First-principles data

hexagonal titanium beryllium silicide TiBeSi (P$\bar{6}$m2, #187) was studied in DFT (PBE), where its magnetic moment equals 0.00 μB/formula unit.

Within r²SCAN+rVV10, monoclinic Cl2 O6 P2 Th1 (P2$_1$/c, #14) is found to have a magnetic moment of 0.00 μB/formula unit.

Within r²SCAN+rVV10, tetragonal intermetallic WIrRh$_3$Ni$_3$ (P$\bar{4}$m2, #115) (remark: another spin order may be lower) is found to have a magnetic moment of 3.33 μB/formula unit.

rhombohedral As2 Eu1 O7 Rb1 (R3, #146) was studied in r2SCAN meta-GGA (remark: the magnetic order is undecided), where its magnetic moment equals 6.00 μB/formula unit.

Within DFT (PBEsol), cubic barium osmium oxide Ba$_2$OsO$_6$ (Fm$\bar{3}$m, #225) is found to have a magnetic moment of 0.00 μB/formula unit.

Within MS2, PbFCl-type NdOCl (remark: other calculations of this phase find no net moment) is found to have a magnetic moment of 3.0 μB/formula unit.

Within r²SCAN+U, rhombohedral nickel manganese fluoride NiMnF$_6$ (R$\bar{3}$, #148) is found to have a magnetic moment of 5.00 μB/formula unit.

Ba2CrTeO6 (R-3m) was studied in PBE+U, where its magnetic moment equals 0.00 μB/formula unit.

Within r2SCAN meta-GGA, orthorhombic magnesium cadmium oxide MgCd$_2$O$_3$ (Cmc2$_1$, #36) is found to have a magnetic moment of 0.00 μB/formula unit.

orthorhombic potassium sodium iron oxide KNaFeO$_3$ (Cmcm, #63) was studied in r²SCAN+U, where its magnetic moment equals 0.00 μB/formula unit.

trigonal Cu1 Lu1 P2 Se6 (P$\bar{3}$1c, #163) was studied in r²SCAN+rVV10, where its magnetic moment equals 0.00 μB/formula unit.

Within r²SCAN+rVV10, BiSeBr (Pmmn) is found to have a magnetic moment of 0.00 μB/formula unit.

Within r²SCAN+rVV10, monoclinic Al3 As1 S3 (Pc, #7) is found to have a magnetic moment of 0.00 μB/formula unit.

trigonal barium calcium oxide BaCa$_2$O$_3$ (P$\bar{3}$m1, #164) was studied in r2SCAN meta-GGA, where its magnetic moment equals 0.00 μB/formula unit.

HfVN2 (P-3m1) was studied in revPBE (remark: another spin order may be lower), where its magnetic moment equals 1.31 μB/formula unit.

Y2W3O12 (P42/ncm) was studied in r²SCAN0, where its magnetic moment equals 0.00 μB/formula unit.

tetragonal K1 N5 O1 Sr2 Ti3 (P4/nmm, #129) was studied in r2SCAN meta-GGA, where its magnetic moment equals 0.00 μB/formula unit.

tetragonal intermetallic TaNi$_{15}$Cu$_4$ (P4/mmm, #123) was studied in r2SCAN meta-GGA (remark: the magnetic order is undecided), where its magnetic moment equals 6.34 μB/formula unit.

Ta2Ni3Ru3 (Pmmm) was studied in r2SCAN meta-GGA (remark: the magnetic order is undecided), where its magnetic moment equals 0.42 μB/formula unit.

CuIn3Si2 (Pca21) was studied in r2SCAN meta-GGA, where its magnetic moment equals 0.00 μB/formula unit.

orthorhombic Ba1 O4 Sr1 (Cmmm, #65) was studied in r²SCAN+rVV10, where its magnetic moment equals 0.00 μB/formula unit.

orthorhombic gadolinium chromium boride GdCrB$_4$ (Pbam, #55) was studied in r²SCAN+rVV10 (remark: the magnetic order is undecided), where its magnetic moment equals 0.00 μB/formula unit.

tetragonal iron rhodium silicide Fe$_2$Rh$_5$Si (P4/mmm, #123) was studied in r2SCAN meta-GGA, where its magnetic moment equals 8.6 μB/formula unit.

Within HSE06 hybrid DFT, monoclinic scandium iron carbide Sc$_2$FeC$_2$ (C2/m, #12) (remark: other calculations of this phase find no net moment) is found to have a magnetic moment of 2.15 μB/formula unit.